1. FeMn2Ni in P2/m: PET-OMat-S (machine-learned potential) volume of the conventional unit cell 44.45 Å³, number of formula units Z 1